Compound	Space group	Case	Method	Remark	Result
orthorhombic As₄Sc₅Se	Immm	-	r²SCAN	-	nearest-neighbour Sc–As distance 2.68 angstrom; nearest-neighbour Sc–Se distance 2.73 angstrom
trigonal ordered ZnGaAlAs₂Se₀.₅S₀.₅	P3m1	-	HSE06	-	computed E_gap 1.96 eV
cuprite cuprous oxide	-	Cl_O–Na_Cu center	HSE06	-	binding energy of the complex for Cl_O⁺¹ + Na_Cu⁰ ⇌ (Cl_O-Na_Cu)⁺¹ (positive if bound) 0.28 eV
PdPt4Zn5	P4/mmm	-	r²SCAN	metallic, and in good metals electrons carry most of the heat	bulk/shear modulus ratio 2.70; longitudinal elastic wave velocity (vl) 4.46 km s⁻¹; vt 2.22 km s⁻¹; mean sound velocity vm 2.49 km s⁻¹; Debye temperature (ΘD) 307 K; minimum lattice thermal conductivity 0.85 W m-1 K-1
monazite-type calcium sulfate	P2₁/c	mobile electrons	HSE06 + spin-orbit coupling	-	thermopower at 300 K for a doping level of 1e+18 cm⁻³ -403 uV/K; thermopower at 300 K for a doping level of 1e+19 cm⁻³ -213 uV/K; thermopower at 300 K for a doping level of 1e+20 cm⁻³ -68 uV/K
tetragonal In₃La₂MgZn₄	P4̄m2	-	r²SCAN	-	computed E_gap 0.00 eV
orthorhombic BiCuS₄Zr	Imma	-	r2SCAN shifted to the HSE06 gap	-	computed offset of the absorption onset above the band gap 0.41 eV; absorption threshold for vertical transitions at α = 10 μm⁻¹ 2.12 eV; direct absorption coefficient at 589 nm 9.6 per μm; ideal PCE at 0.5 μm absorber thickness (direct transitions only) 21.8 %
monoclinic ClKO₂S	P2₁	-	r²SCAN	-	K 3p PDOS per atom integrated over occupied states 6.0; VBM-referenced center of mass of the occupied K 3p partial DOS -11.22 eV; S 3p PDOS per atom integrated over occupied states 2.3; VBM-referenced center of mass of the occupied S 3p partial DOS -5.15 eV; Cl 3p PDOS per atom integrated over occupied states 5.6; VBM-referenced center of mass of the occupied Cl 3p partial DOS -0.88 eV
monoclinic CeCsS₃	C2/m	-	r2SCAN+rVV10	-	computed smallest valence-to-conduction band separation at the same k-point 0.60 eV
tetragonal BaScZn	P4/mmm	-	PBEsol	-	V/N 27.7 Å3/atom
orthorhombic BeO₆Si₂Zn	Ibam	-	r²SCAN	-	r²SCAN energy gap without spin-orbit interaction 4.67 eV
trigonal N₄TiV₂W	P3m1	-	HSE06	-	lowest Γ-point phonon frequency excluding acoustic modes (imaginary reported as negative) 139.3 1/cm
monoclinic AlGaMgSe₂Te₂	C2	-	r2SCAN and r2SCAN+rVV10	signs depend on the cell's orientation	electro-optic tensor element r41 -0.30 pm/V; electro-optic tensor element r63 -0.24 pm/V
hexagonal RhZn₅	P6̄2m	-	r²SCAN	-	plasma energy ħω_p 7.01 eV; Fermi velocity vF (rms) 8.54 ×10⁵ m/s; electrical resistivity times electron MFP 8.83 ×10⁻¹⁶ Ω m²; smallest intraband plasma frequency 6.41 eV; largest intraband plasma frequency 8.08 eV; ρλ product along the best axis 7.08 ×10⁻¹⁶ Ω m²
hexagonal B₂Bi₂Rh₆Sn₃	P6̄2m	-	r²SCAN	-	bulk modulus B0 151 GPa
tetragonal MoPd₉Ta₂	P4/mmm	+3.6% biaxial strain in the (001) plane	PBEsol	-	lattice parameter along the a axis 4.057 angstrom; lattice parameter c 11.22 angstrom; ρ 12.73 g/cc; mean NN distance 2.723 angstrom; minimum first-shell coordination distance d_min of Pd 2.686 angstrom; maximum distance from Pd to its first-shell neighbors 2.870 angstrom